formula  space group  case  theory  result
Sr4NiPtCu2P4  Imm2  -1% biaxial strain in the (001) plane  r²SCAN  lattice constant a 3.994 Å; lattice constant b 17.51 Å; c-axis lattice parameter 7.035 Å; theoretical density 5.774 g/cc; average nearest-neighbour interatomic distance 2.583 Å; shortest P–neighbor distance in the first coordination shell 2.218 Å
MgZn5Se4Te2  P31m  Sb substituting for Se (site 1 of 2), 1 in 12  r²SCAN  energy of substitution 2.87 eV
(110) Ca₅As₄P₄ surface  C2/m  P termination above As, from the bulk band edges  HSE  surface ionisation energy 5.05 eV
Zr5P2Se4  R-3m  -  r²SCAN+rVV10  intensity reflection coefficient at 450 nm 39 %; intensity reflection coefficient at 550 nm 54 %; intensity reflection coefficient at 633 nm 53 %; intensity reflection coefficient at 650 nm 53 %
Li₂SiO₃  Cmc2₁  -  r²SCAN  vibrational Helmholtz energy A_vib at 50 K 91 meV/atom; vibrational Helmholtz energy A_vib at 100 K 90 meV/atom; vibrational Helmholtz energy A_vib at 200 K 85 meV/atom; vibrational Helmholtz energy A_vib at 298 K 75 meV/atom; vibrational Helmholtz energy A_vib at 600 K 12 meV/atom; vibrational Helmholtz energy A_vib at 1000 K -124 meV/atom
CaCrSi₄O₁₀  P4/ncc  T = 300 K  r²SCAN+U  CV 2.07 MJ/(m³ K)
cobalt monosilicide/silicon (110) Schottky contact, with interfacial Li  -  -  r²SCAN  specific interfacial energy 1.23 J/m^2
Ba2ZnSbN  P21/m  holes  HSE06+SOC  Seebeck coefficient S at T = 900 K and doping concentration 1e+18 cm⁻³ 523 uV/K; Seebeck coefficient S at T = 900 K and doping concentration 1e+19 cm⁻³ 392 uV/K; Seebeck coefficient S at T = 900 K and doping concentration 1e+20 cm⁻³ 199 uV/K; Seebeck coefficient S at T = 900 K and doping concentration 1e+21 cm⁻³ 48 uV/K
barium lead telluride BaPb₂Te₃  P3̄m1  using the BaSn₂Te₃ cell parameters  PET-OMAD-S (machine-learned potential)  lowest optical-branch frequency at the BZ center (negative for an imaginary mode) 48.14 cm⁻¹
lead palladium platinum oxide PbPdPt₂O₆  Cmmm  -  GGA-PBEsol  mean atomic volume 12.4 A^3/atom
KMo6S8  R-3  (10-11) surface, ending in S over MoS  r²SCAN  electron work function 5.48 eV
aluminum gallium telluride AlGaTe₃  Cc  (100)-plane biaxial strain: +2%, cell clamped out of plane  PET-OMat-S (machine-learned potential)  lowest optical-branch frequency at the BZ center (negative for an imaginary mode) 32.11 cm⁻¹
Cu4WSe5  P3  -  r²SCAN+rVV10  E_form -0.27 eV atom⁻¹
magnesium mercury telluride MgHgTe₂  I4̄2d  Te vacancy (V(Te))  r²SCAN+rVV10 with HSE06 band edges  (0/2+) transition level above the valence band 0.67 eV; (0/2+) transition level below the conduction band 0.96 eV
Nb-V-Mo compound NbVMo₂  Fm3̄m  -  LDA  electronic density of states near the Fermi level (within about 0.2 eV) 0.651 states/eV per atom; ⟨vF⟩ 7.022 10⁵ m/s; Voigt–Reuss–Hill shear modulus 86.65 GPa; VRH-averaged elastic modulus E 232.6 GPa; C11 419.2 GPa; C12 158.1 GPa
Ti-Nb-Mn compound TiNb₄Mn₅  P4/mmm  -  r²SCAN  dNN(Nb–Mn) 2.60 Å; dNN(Ti–Mn) 2.62 Å
MgIn2Te2Se2  C2  -  r²SCAN+rVV10 and r²SCAN  elastic constant C44 22.7 GPa; elastic constant C55 9.1 GPa; elastic constant C66 21.0 GPa; elastic constant C15 -1.0 GPa; elastic constant C25 -0.5 GPa; elastic constant C35 0.6 GPa
Th-Zr-Ni compound Th₃ZrNi₄  Pmm2  -  r²SCAN  mean atomic volume 20.1 A^3/atom
MgPb2ZnTe4  I-4  -  PET-OMat-S (machine-learned potential)  C11 39.01 GPa; C12 29.11 GPa; C13 25.88 GPa; C33 31.19 GPa; C44 3.96 GPa
sodium silver palladium chloride Na₂AgPdCl₆  P1  -  HSE  calculated band gap 0.94 eV
LiCo(SO₄)F  P1̄  -  r²SCAN+U  antiferromagnetic transition temperature 11 K; MFA critical temperature Tc 23 K; Curie–Weiss θ -21 K; magnon band width 4.6 meV; maximum spin wave speed c_max 1.7 km/s; min. magnon speed 0.33 km/s
Sr-Mg-Ga compound Sr₃Mg₄Ga₄  Immm  -  r²SCAN  nearest-neighbour Ga–Ga distance 2.60 Å; dNN(Mg–Ga) 2.87 Å; dNN(Sr–Ga) 3.32 Å
LiNbSeS  R3m  -  HSE  calculated band gap 1.10 eV
Zr-Mo-In compound Zr₄MoIn₃  P4/mmm  -  r²SCAN  σ_abs/V for a small spherical nanoparticle in water at λ = 400–700 nm 11 μm²/μm³; σ_abs/V for a small spherical nanoparticle in water at λ = 700–1350 nm 4.3 μm²/μm³